At the DFT-HSE06 level, trigonal MnAgKBr$_6$ in P312 shows a calculated minimum vertical gap between the valence and conduction bands of 0.69 eV.

According to DFT-r2SCAN, YbBe2H6 in P-1 has a V/N of 9.4 Å^3/atom.

According to r2SCAN+rVV10 shifted to the HSE06 gap, triclinic C$_{30}$H$_{22}$Fe$_2$N$_4$O$_4$ in P-1 has an index of refraction at 50° to the a-axis for a wavelength of 589 nm of 1.69, a RI at 589 nm (24° from the c axis) of 1.84 and a n (λ = 589 nm, E at 17° to b) of 1.95.

At the DFT-r2SCAN level, tetragonal SnSi$_5$ in I-4m2 shows a V/N of 22.3 Å^3/atom.

According to DFT-r2SCAN, hexagonal Zr$_4$PN$_2$S in P-6m2 has a K$_0$ of 185 GPa.

According to DFT-r2SCAN, monoclinic Fe$_2$Tb$_2$Si$_2$C in C2/m has a formation energy per atom of -0.63 eV atom⁻¹.

At the DFT-r2SCAN level, triclinic FeCuBr$_2$I$_2$ in P1 (-2% biaxial strain in the (010) plane) shows a V/N of 32.9 Å^3/atom.

At the r2SCAN+U level, YCr2O6 in P-31m shows a spectral position of the reflectivity minimum of 420 nm and a reflectivity at the dip of 13 %.